When Li5VO5 (space group C2/c, #15) is calculated with PBE+U, the unit cell volume is 429.4 Å³ and the number of atoms in the cell is 44.

We ran rev-vdW-DF2 on ZnSnO2 (space group P4mm, #99) and found that its volume of the conventional unit cell is 258.8 Å³ and its number of formula units Z is 4.

We ran HSE on Y4Ir7Si6 (space group Im-3m) and found that its unit-cell volume (Z = 2) is 556.1 Å³ and its volume per atom is 16.36 Å³.

We ran r²SCAN+rVV10 on In2Te5(I) (space group Cc, #9) and found that its unit cell volume (Z = 4) is 982.0 Å³ and its volume per atom is 35.07 Å³.

We ran r²SCAN on In3Ga3Sb2P4 (space group Cm, #8) and found that its volume of the conventional unit cell (24 atoms) is 613.1 Å³ and its volume per atom is 25.54 Å³.

We ran MACE-MPA-0 (machine-learned potential) on Sn5C4O (space group R-3m, #166) and found that its unit cell volume (hexagonal axes) is 415.9 Å³ and its number of formula units Z is 3.

We ran r²SCAN on V2RhPt (space group P4/mmm, #123) and found that its unit-cell volume (4 atoms) is 55.28 Å³.

When B2 NpAs is calculated with MACE-MPA-0 (machine-learned potential), the volume of the conventional unit cell (Z = 1) is 42.83 Å³.

We ran r²SCAN on AuSnBi (space group P-43m, #215) and found that its cell volume (Z = 4) is 325.8 Å³.

We ran r²SCAN on Li2Ag5F12 (space group P-1) and found that its cell volume V is 245.7 Å³ and its number of formula units Z is 1.

We ran DFT-LDA on 4H-SiC (space group P6_3mc, #186) and found that its unit-cell volume (8 atoms) is 81.46 Å³.

We ran r²SCAN on TiV5C3 (space group C2/m, #12) and found that its cell volume (Z = 4) is 408.2 Å³.

We ran DFT-LDA on MgRu2B2 (space group P4/mbm) and found that its volume of the conventional unit cell is 103.4 Å³ and its number of atoms in the cell is 10.

We ran r²SCAN on Ca3IrN3 (space group Cmcm, #63) and found that its volume of the conventional unit cell (Z = 4) is 435.1 Å³.

We ran DFT-LDA on L10 NiCu and found that its unit cell volume (2 atoms) is 20.70 Å³.

We ran r²SCAN on GdAl2 (space group Fd-3m, #227) and found that its conventional cell volume is 490.8 Å³, its number of formula units Z is 8 and its volume per atom is 20.45 Å³.

We ran r²SCAN on GdFe2SiC (space group Cmcm, #63) and found that its conventional cell volume (20 atoms) is 275.6 Å³.

When Mo2S3Se (space group R3m, #160) is calculated with rVV10, the unit cell volume (hexagonal axes) is 688.9 Å³ and the number of formula units Z is 6.

We ran GGA-PBEsol on TaTi2C3 (space group P4/nmm, #129) and found that its volume of the unit cell (12 atoms) is 123.6 Å³ and its volume per atom is 10.30 Å³.

We ran DFT-LDA on TaVTe2 (space group R-3m) and found that its unit-cell volume (hexagonal axes, 12 atoms) is 227.1 Å³.

We ran r²SCAN on NaGe (space group Cmcm, #63) and found that its unit cell volume (Z = 4) is 197.2 Å³.

We ran SevenNet-0+D3(BJ) (machine-learned potential) on BaSn2O3 (space group Imma, #74) (remark: doubtful: it relaxed to a cell whose proportions differ from the given one's by over 8%) and found that its cell volume V is 545.4 Å³ and its number of formula units Z is 4.

We ran r²SCAN on TaNi2Al3 (space group P4/mmm, #123) and found that its unit-cell volume (6 atoms) is 79.74 Å³ and its volume per atom is 13.29 Å³.

We ran PET-OMat-S (machine-learned potential) on AuLi2Zn (space group F-43m, #216) and found that its cell volume V (Z = 4) is 241.7 Å³.

When KOs2O6 (space group Fd-3m, #227) is calculated with PBE0, the cell volume V (72 atoms) is 1022 Å³ and the volume per atom is 14.20 Å³.

We ran HSE on Cs2K2ZnBi2 (space group R-3m, #166) and found that its unit cell volume (hexagonal axes, 21 atoms) is 1062 Å³.

When Bi2OTeCl2 (space group P-4m2, #115) is calculated with SevenNet-l3i5 (machine-learned potential), the volume of the unit cell is 149.6 Å³, the number of formula units Z is 1 and the volume per atom is 24.94 Å³.

When Ba2ZrSnO6 (space group P4/mmm) is calculated with r²SCAN, the volume of the conventional unit cell is 144.9 Å³, the number of atoms in the cell is 10 and the volume per atom is 14.49 Å³.

We ran HISS on W3Ta2Mo7 (space group Immm, #71) and found that its volume of the conventional unit cell (24 atoms) is 378.6 Å³.

When thortveitite-type Sc2Ge2O7 is calculated with rigid-ion Morse (force field), the conventional cell volume (22 atoms) is 276.9 Å³ and the volume per atom is 12.58 Å³.

We ran optB88-vdW on HfO2 (space group P2_12_12, #18) and found that its volume of the unit cell (12 atoms) is 131.8 Å³ and its volume per atom is 10.98 Å³.

We ran GGA-PBEsol on Ti2WSi3Ge3 (space group C2, #5) and found that its unit cell volume is 259.0 Å³ and its number of atoms in the cell is 18.